First-principles data

r2SCAN+rVV10 run on orthorhombic ordered W0.25Mo0.75Te2 (Imm2) finished: unit cell volume (24 atoms) = 616.2 Å³
rMS-RPBEl run on PtPd3Ni4 (I4/mmm) finished: unit cell volume = 206.1 Å³, number of formula units Z = 2
DFT (r2SCAN) run on MoV2 (Fd-3m) finished: volume of the conventional unit cell (Z = 8) = 339.7 Å³, volume per atom = 14.15 Å³
rev-vdW-DF2 run on trigonal B2NP (P-3m1) finished: volume of the unit cell (Z = 2) = 85.57 Å³
DFT (r2SCAN) run on NiPt3S4 (Cmmm) finished: conventional cell volume = 286.4 Å³, number of formula units Z = 2
DFT (r2SCAN) run on orthorhombic Ca2Zn5Al3 (Ibam) finished: unit cell volume (Z = 4) = 766.0 Å³
r2SCAN+rVV10 run on orthorhombic GeAsSe (Pnna) finished: conventional cell volume = 617.0 Å³, number of formula units Z = 8, volume per atom = 25.71 Å³
DFT (r2SCAN) run on trigonal SrPbSO6 (P312) finished: unit-cell volume = 121.0 Å³, number of formula units Z = 1
r2SCAN+rVV10 run on trigonal Cs3Rb2KAs2 (P3m1) finished: unit cell volume = 347.9 Å³, number of formula units Z = 1
DFT (PBE) run on bcc Nb finished: volume of the unit cell (2 atoms) = 36.40 Å³
DFT (PBEsol) run on chalcopyrite AgInSe2 (I-42d) finished: volume of the conventional unit cell (16 atoms) = 435.7 Å³
DFT (PBEsol) run on orthorhombic ordered Ta0.25Nb0.75N (Fmm2) finished: unit cell volume = 340.7 Å³, number of atoms in the cell = 32
DFT (LDA) run on tetragonal Au2Sn (I4/mmm) finished: unit cell volume = 113.2 Å³, number of atoms in the cell = 6
r2SCAN+rVV10 run on trigonal HfTi4Se10 (P-3m1) finished: cell volume = 340.5 Å³, number of formula units Z = 1
DFT (PBEsol) run on hexagonal Zr3Si3N8 (P-6) finished: unit cell volume = 188.8 Å³, number of atoms in the cell = 14, volume per atom = 13.49 Å³
r2SCAN+SOC run on rhombohedral Lu2Rh3Ge (R-3m) finished: conventional cell volume (hexagonal axes) = 306.1 Å³, number of formula units Z = 3